At the HSE level, Ti 2p3/2 core electrons in ordered BaZr0.75Ti0.25O3 (P4/mmm) shows a core-level-to-VBM binding energy difference of 455.70 eV. According to r²SCAN, La2Si3O9 (C2/m) has a theoretical lowest direct bandgap of 5.13 eV. At the r²SCAN level, wurtzite-stannite Cu2CdGeS4 (Pmn21) shows a per-axis rms displacement of Cu atoms from equilibrium at 0 K of 0.053 Å, a per-axis rms displacement of Cd atoms from equilibrium at 0 K of 0.046 Å, a per-axis rms displacement of Ge atoms from equilibrium at 0 K of 0.041 Å and a per-axis rms displacement of S atoms from equilibrium at 0 K of 0.050 Å. According to r²SCAN, NbSc2C2 (R-3m) has a rigidity modulus of 46.4 GPa, a modulus of elasticity in tension of 124 GPa, a lateral contraction ratio ν of 0.34, a mass per unit volume of 4.66 g/cc, a bulk modulus of elasticity of 126 GPa and a universal elastic anisotropy index of 21. At the Boltzmann equation in the hybrid HSE06 level, CuTlF6 (R-3) (temperature: 300) (remark: without scattering by spins) shows a directionally averaged HSE06 κ_L at 300 K of 4.3 W/(m·K), a lattice thermal conductivity along the least conductive direction at 300 K (BTE, HSE06) of 3.75 W/(m·K) and a ratio of maximum to minimum directional lattice thermal conductivity at 300 K from the Boltzmann transport equation with HSE06 of 1.47. At the r²SCAN level, Mn3Zr2 (Fdd2) shows a zz component of the Zr electric-field-gradient tensor in its principal axis system of -2.01 ×10²¹ V/m², a zirconium electric field gradient (EFG) asymmetry parameter of 0.47, an absolute value of the nuclear quadrupole coupling constant of zirconium of 8.54 MHz and a highest Zr NQR frequency of 2.46 MHz. According to evGW@r2SCAN, a substitutional Hg impurity at the Zn site (HgZn) in ordered Cd0.5Zn0.5S0.75Se0.25 (Amm2) (1 in every 8 substituted) has a theoretical widest DOS gap near the Fermi level E_F of 1.952 eV and a theoretical energy of the lowest unoccupied state relative to the highest occupied state of 1.952 eV. According to HSE, the (11-20) WMnBaO6 surface (P312) (thickness t = 5.1 Å) has a surface energy of 0.63 J/m2.